Crystal & Space group & Functional & Volume [A^3/atom] \\
\hline
PtCoGeSi & Pmn21 & DFT (PBEsol) & 13.8 \\